| formula | space group | case | experimental value | functional | remark | enthalpy of formation [eV atom⁻¹] |
|---|---|---|---|---|---|---|
| Ta15Nb | Cmmm | - | - | r2SCAN meta-GGA | - | 0.00 |
| CoTiW2S6 | P63/mcm | - | - | r2SCAN+rVV10 | - | -0.98 |
| Ba2RhCu3Sb4 | P-4m2 | - | - | r2SCAN meta-GGA | - | -0.56 |
| Cu9Ti2O6(B2O5)2(BO3)2 | P-1 | - | - | r2SCAN meta-GGA | - | -1.83 |
| cotunnite (PbCl2) | Pnma | - | formation enthalpy -359 kJ/mol (orthorhombic) | r2SCAN+D3 | - | -1.46 |
| Fe3In2Si4 | Cmcm | - | - | HSE06 hybrid DFT | - | 0.32 |
| Cd4As2Br3 | Pa-3 | - | - | revPBE | - | -0.52 |
| σ-Ni2P2O7 | - | - | - | r2SCAN+U | - | -2.10 |
| Ca2Re3O12 | C2/c | - | - | r2SCAN meta-GGA | - | -2.20 |
| CaAuMgSi2 | I-4m2 | - | - | MS-PBEl | - | -0.45 |
| CuAgC8As6 | Cm | - | - | GAM | doubtful: it includes the strain energy of another functional's geometry | 0.70 |
| Rb3K5Br8 | R-3m | - | - | r2SCAN+rVV10 | - | -1.98 |
| Ca2Au5Al2 | P4/mmm | - | - | r2SCAN meta-GGA | - | -0.62 |
| Ti8Ru13Ge7 | Cm | - | - | r2SCAN meta-GGA | - | -0.72 |
| Cu7FeV8O32 | C2/m | - | - | HSE06+D3 | - | -1.46 |
| As2Te5 | Fdd2 | - | - | r2SCAN+rVV10 | - | 0.11 |
| MoxCr1−xSi2 (x = 0.119) | P6222 | randomly substituted solid solution | - | r2SCAN meta-GGA | - | -0.26 |
| Sc7Ni2Te2 | Imm2 | - | - | r2SCAN meta-GGA | - | -0.69 |
| Ru2PtGa4 | I4/mmm | - | - | r2SCAN+SOC | - | -0.40 |
| CdIn2SiAs4 | I-42m | - | - | r2SCAN+rVV10 | - | -0.27 |
| Y5Mg16Cu5 | Cmcm | - | - | r2SCAN meta-GGA | - | -0.14 |
| Sr3Cu2Sc2O5Se2 | I4/mmm | - | - | r2SCAN meta-GGA | - | -2.63 |
| LiCu3Ti4O12 | Im-3 | - | - | r2SCAN meta-GGA | - | -2.36 |
| Hf2(BO4)(PO4) | I-4 | - | - | r2SCAN meta-GGA | - | -3.00 |
| Cs3Al2GaBi3H3 | R3 | - | - | r2SCAN meta-GGA | - | -0.37 |
| V4Ga2C | Fd-3m | - | - | r2SCAN meta-GGA | - | -0.36 |
| Y4C2SeS | R3m | 2:2 superlattice | - | PET-OMat-S+D3(BJ) (machine-learned potential) | - | -1.29 |
| FeV2(PO4)3 | P-1 | - | - | r2SCAN+U | - | -2.43 |
| BaSrCa4SeTe5 | C2/m | 2:2 superlattice | - | PET-OMAD-S+D3(BJ) (machine-learned potential) | - | -1.75 |
| C15H18O4 | P21 | - | - | r2SCAN+rVV10 | - | -0.27 |
| Ag2In2SeS3 | C2 | - | - | r2SCAN+rVV10 | - | -0.54 |
| GaAl4As4Sb | I-4m2 | - | - | vdW-DF3-opt1 | - | -0.38 |